At the r2SCAN+rVV10 with HSE06 band edges level, a H interstitial defect (Hᵢ) in MgHg₂CdTe₄ (I4̄2m, tetragonal) (in the growth that favours it most) (remark: further charges may be stable) shows an E_f(q = +1, E_F = E_VBM) of 0.95 eV and an E_f(q = -1, E_F = E_VBM) of 3.02 eV.
At the r2SCAN with HSE06 band edges level, vanadium incorporated on the Ti sublattice in brookite TiO₂ (Pbca, orthorhombic) (in the growth that favours it most) shows an E_f(q = +1, E_F = E_VBM) of -2.22 eV and an E_f(q = -1, E_F = E_VBM) of 3.11 eV.
At the r2SCAN with HSE06 band edges level, Sb vacancy in Na3SbO3 (I-43m) (in the growth that favours it most) (remark: further charges may be stable) shows an E_f(q = +2, E_F = E_VBM) of 4.28 eV, an E_f(q = +1, E_F = E_VBM) of 4.22 eV, an E_f(q = 0, E_F = E_VBM) of 5.57 eV, an E_f(q = -1, E_F = E_VBM) of 7.19 eV, an E_f(q = -2, E_F = E_VBM) of 9.74 eV and an E_f(q = -3, E_F = E_VBM) of 13.06 eV.
At the r2SCAN with HSE06 band edges level, a Sn antisite on the Zn site (Sn_Zn) in stannite Cu₂ZnSnSe₄ (in the growth that favours it most) (remark: further charges may be stable) shows an E_f(q = +2, E_F = E_VBM) of 0.24 eV and an E_f(q = +1, E_F = E_VBM) of 0.59 eV.
According to r2SCAN with HSE06 band edges, a native O interstitial (Oᵢ) in Dy(IO₃)₃ (P2₁/c, monoclinic) (in equilibrium with the phases into which the crystal would decompose) has an E_f(q = -2, E_F = E_VBM) of 6.97 eV.
At the r2SCAN+rVV10 with HSE06 band edges level, a native Pt interstitial (Ptᵢ) in Rb₂PtCl₆ (Fm3̄m, cubic) (in the growth that favours it most) (remark: further charges may be stable) shows an E_f(q = +4, E_F = E_VBM) of -1.42 eV, an E_f(q = +3, E_F = E_VBM) of -1.20 eV, an E_f(q = +2, E_F = E_VBM) of -1.10 eV, an E_f(q = +1, E_F = E_VBM) of 0.34 eV, an E_f(q = 0, E_F = E_VBM) of 2.05 eV and an E_f(q = -1, E_F = E_VBM) of 4.45 eV.
At the r2SCAN with HSE06 band edges level, Ga on Na's site in NaGaO2 (Pna21) (in the growth that favours it most) (remark: further charges may be stable) shows an E_f(q = +2, E_F = E_VBM) of -5.10 eV, an E_f(q = +1, E_F = E_VBM) of -1.75 eV and an E_f(q = 0, E_F = E_VBM) of 1.63 eV.
According to r2SCAN with HSE06 band edges, N on O's site in Na2BeSiO4 (P21/c) (site 4e at 0.44 0.17 0.93, in the growth that favours it most) (remark: further charges may be stable) has an E_f(q = 0, E_F = E_VBM) of 2.14 eV and an E_f(q = -1, E_F = E_VBM) of 5.24 eV.